the Hf-Pt-Ga compound Hf₂Pt₉Ga (space group P4/mmm) was studied in r²SCAN, where its convex hull distance ΔE_hull equals 0.0 meV atom⁻¹, its cohesive energy of the solid equals 6.50 eV/atom, its D(EF) equals 0.34 per eV per atom, its bare electronic specific heat coefficient γ equals 9.7 mJ/(mol K²), its volumetric mass density equals 19.22 g/cm3 and its formation energy per atom including spin-orbit coupling equals -0.909 eV/atom. Within r²SCAN, the Zr-Cd-In compound Zr₂CdIn (space group Cmmm) is found to have a convex hull distance ΔE_hull of 0.0 meV atom⁻¹, a cohesive energy of the solid of 4.02 eV/atom, a D(EF) of 0.69 per eV per atom, a bare electronic specific heat coefficient γ of 6.52 mJ/(mol K²) and a volumetric mass density of 7.86 g/cm3.